r2SCAN+rVV10 shifted to the HSE06 gap gives Sr3Al2Bi4 (space group C2/c) a calculated onset energy in excess of the band gap E_g of 0.51 eV, a photon energy hν at the 10 per micron onset of direct absorption of 1.75 eV, a direct contribution to the absorption coefficient at 589 nm of 24 per μm and a theoretical maximum power conversion efficiency of a 0.5 μm thick solar cell from direct absorption of 16.0 %.
r2SCAN+U shifted to the HSE06 gap gives LaYMo2O8 (space group I-4) a calculated onset energy in excess of the band gap E_g of 0.15 eV, a photon energy hν at the 10 per micron onset of direct absorption of 4.43 eV, a direct contribution to the absorption coefficient at 589 nm of 1.4 per μm and a theoretical maximum power conversion efficiency of a 0.5 μm thick solar cell from direct absorption of 18.0 %.
r2SCAN shifted to the HSE06 gap+SOC gives Cs4US5 (space group I4) a calculated onset energy in excess of the band gap E_g of 0.13 eV, a photon energy hν at the 10 per micron onset of direct absorption of 2.82 eV, a direct contribution to the absorption coefficient at 589 nm of 0.00 per μm and a theoretical maximum power conversion efficiency of a 0.5 μm thick solar cell from direct absorption of 16.8 %.
r2SCAN+rVV10 shifted to the HSE06 gap gives K2La2PaSe6 (space group C2/m) a calculated onset energy in excess of the band gap E_g of 0.01 eV, a photon energy hν at the 10 per micron onset of direct absorption of 4.32 eV, a direct contribution to the absorption coefficient at 589 nm of 0.00 per μm and a theoretical maximum power conversion efficiency of a 0.5 μm thick solar cell from direct absorption of 13.5 %.
r2SCAN+rVV10 shifted to the HSE06 gap predicts that Pb2CuO2Cl2 (space group I4/mmm) has a calculated onset energy in excess of the band gap E_g of 0.15 eV, a photon energy hν at the 10 per micron onset of direct absorption of 3.04 eV, a direct contribution to the absorption coefficient at 589 nm of 0.00 per μm and a theoretical maximum power conversion efficiency of a 0.5 μm thick solar cell from direct absorption of 6.2 %.
r2SCAN+rVV10 shifted to the HSE06 gap gives NaLiSbCl6 (space group P-31c) a calculated onset energy in excess of the band gap E_g of 1.88 eV, a photon energy hν at the 10 per micron onset of direct absorption of 4.82 eV, a direct contribution to the absorption coefficient at 589 nm of 0.00 per μm and a theoretical maximum power conversion efficiency of a 0.5 μm thick solar cell from direct absorption of 1.8 %.
r2SCAN+rVV10 shifted to the HSE06 gap gives Rb2SrCaAs2 (space group P-4m2) a calculated onset energy in excess of the band gap E_g of 0.47 eV, a photon energy hν at the 10 per micron onset of direct absorption of 2.63 eV, a direct contribution to the absorption coefficient at 589 nm of 0.079 per μm and a theoretical maximum power conversion efficiency of a 0.5 μm thick solar cell from direct absorption of 13.5 %.
r2SCAN+U shifted to the HSE06 gap predicts that TiV3O9 (space group Cc) has a calculated onset energy in excess of the band gap E_g of 0.31 eV, a photon energy hν at the 10 per micron onset of direct absorption of 2.06 eV, a direct contribution to the absorption coefficient at 589 nm of 14 per μm and a theoretical maximum power conversion efficiency of a 0.5 μm thick solar cell from direct absorption of 23.2 %.
r2SCAN+rVV10 shifted to the HSE06 gap predicts that K4ScPu3Te8 (space group R-3m) has a calculated onset energy in excess of the band gap E_g of 0.01 eV, a photon energy hν at the 10 per micron onset of direct absorption of 2.32 eV, a direct contribution to the absorption coefficient at 589 nm of 2.3 per μm and a theoretical maximum power conversion efficiency of a 0.5 μm thick solar cell from direct absorption of 27.2 %.
r2SCAN+U shifted to the HSE06 gap gives Ag2Mn3V3O12 (space group C2/c) a calculated onset energy in excess of the band gap E_g of 0.05 eV, a photon energy hν at the 10 per micron onset of direct absorption of 1.50 eV, a direct contribution to the absorption coefficient at 589 nm of 5.2 per μm and a theoretical maximum power conversion efficiency of a 0.5 μm thick solar cell from direct absorption of 31.1 %.
r2SCAN shifted to the HSE06 gap gives NaAcNbN3 (space group C2/c) a calculated onset energy in excess of the band gap E_g of 0.59 eV, a photon energy hν at the 10 per micron onset of direct absorption of 2.74 eV, a direct contribution to the absorption coefficient at 589 nm of 0.14 per μm and a theoretical maximum power conversion efficiency of a 0.5 μm thick solar cell from direct absorption of 12.9 %.
r2SCAN shifted to the HSE06 gap+SOC gives BiInS2 (space group R3m) a calculated onset energy in excess of the band gap E_g of 0.01 eV, a photon energy hν at the 10 per micron onset of direct absorption of 1.33 eV, a direct contribution to the absorption coefficient at 589 nm of 46 per μm and a theoretical maximum power conversion efficiency of a 0.5 μm thick solar cell from direct absorption of 6.1 %.
r2SCAN shifted to the HSE06 gap predicts that CsRb3Mg2Sn2 (space group Pm) has a calculated onset energy in excess of the band gap E_g of 0.39 eV, a photon energy hν at the 10 per micron onset of direct absorption of 1.49 eV, a direct contribution to the absorption coefficient at 589 nm of 56 per μm and a theoretical maximum power conversion efficiency of a 0.5 μm thick solar cell from direct absorption of 11.2 %.
r2SCAN+rVV10 shifted to the HSE06 gap gives Y2PdTe3 (space group Pnma) a calculated onset energy in excess of the band gap E_g of 0.24 eV, a photon energy hν at the 10 per micron onset of direct absorption of 1.43 eV, a direct contribution to the absorption coefficient at 589 nm of 23 per μm and a theoretical maximum power conversion efficiency of a 0.5 μm thick solar cell from direct absorption of 18.3 %.
r2SCAN+rVV10 shifted to the HSE06 gap gives Tl2TaBr4Cl2 (space group C2/m) a calculated onset energy in excess of the band gap E_g of 0.16 eV, a photon energy hν at the 10 per micron onset of direct absorption of 2.56 eV, a direct contribution to the absorption coefficient at 589 nm of 0.66 per μm and a theoretical maximum power conversion efficiency of a 0.5 μm thick solar cell from direct absorption of 14.3 %.
r2SCAN+U shifted to the HSE06 gap predicts that MnFe(BO3)2 (space group P-1) has a calculated onset energy in excess of the band gap E_g of 0.60 eV, a photon energy hν at the 10 per micron onset of direct absorption of 3.52 eV, a direct contribution to the absorption coefficient at 589 nm of 0.00 per μm and a theoretical maximum power conversion efficiency of a 0.5 μm thick solar cell from direct absorption of 9.2 %.
r2SCAN+rVV10 shifted to the HSE06 gap gives Cs2NaTlSb2 (space group Ibam) a calculated onset energy in excess of the band gap E_g of 0.46 eV, a photon energy hν at the 10 per micron onset of direct absorption of 1.61 eV, a direct contribution to the absorption coefficient at 589 nm of 35 per μm and a theoretical maximum power conversion efficiency of a 0.5 μm thick solar cell from direct absorption of 15.6 %.
r2SCAN+rVV10 shifted to the HSE06 gap gives SrGe3Se4 (space group Pm) a calculated onset energy in excess of the band gap E_g of 0.05 eV, a photon energy hν at the 10 per micron onset of direct absorption of 1.78 eV, a direct contribution to the absorption coefficient at 589 nm of 18 per μm and a theoretical maximum power conversion efficiency of a 0.5 μm thick solar cell from direct absorption of 27.6 %.
r2SCAN+rVV10 shifted to the HSE06 gap predicts that KCu2OsBr8 (space group P-1) has a calculated onset energy in excess of the band gap E_g of 0.01 eV, a photon energy hν at the 10 per micron onset of direct absorption of 0.91 eV, a direct contribution to the absorption coefficient at 589 nm of 11 per μm and a theoretical maximum power conversion efficiency of a 0.5 μm thick solar cell from direct absorption of 28.5 %.
r2SCAN+rVV10 shifted to the HSE06 gap predicts that TlAgCeBr6 (space group P-31c) has a calculated onset energy in excess of the band gap E_g of 0.15 eV, a photon energy hν at the 10 per micron onset of direct absorption of 1.77 eV, a direct contribution to the absorption coefficient at 589 nm of 27 per μm and a theoretical maximum power conversion efficiency of a 0.5 μm thick solar cell from direct absorption of 28.0 %.
r2SCAN shifted to the HSE06 gap+SOC gives Na2MgPo2 (space group Ibam) a calculated onset energy in excess of the band gap E_g of 0.16 eV, a photon energy hν at the 10 per micron onset of direct absorption of 2.64 eV, a direct contribution to the absorption coefficient at 589 nm of 5.9 per μm and a theoretical maximum power conversion efficiency of a 0.5 μm thick solar cell from direct absorption of 28.4 %.
r2SCAN shifted to the HSE06 gap gives Al2SnS4 (space group Cccm) a calculated onset energy in excess of the band gap E_g of 0.43 eV, a photon energy hν at the 10 per micron onset of direct absorption of 3.32 eV, a direct contribution to the absorption coefficient at 589 nm of 0.00 per μm and a theoretical maximum power conversion efficiency of a 0.5 μm thick solar cell from direct absorption of 3.4 %.
r2SCAN+rVV10 shifted to the HSE06 gap gives La9Sb16Br3 (space group P63/m) a calculated onset energy in excess of the band gap E_g of 0.03 eV, a photon energy hν at the 10 per micron onset of direct absorption of 0.75 eV, a direct contribution to the absorption coefficient at 589 nm of 78 per μm and a theoretical maximum power conversion efficiency of a 0.5 μm thick solar cell from direct absorption of 9.8 %.
r2SCAN shifted to the HSE06 gap predicts that K2Tl2MnO6 (space group C2/m) has a calculated onset energy in excess of the band gap E_g of 0.41 eV, a photon energy hν at the 10 per micron onset of direct absorption of 3.45 eV, a direct contribution to the absorption coefficient at 589 nm of 0.00 per μm and a theoretical maximum power conversion efficiency of a 0.5 μm thick solar cell from direct absorption of 4.6 %.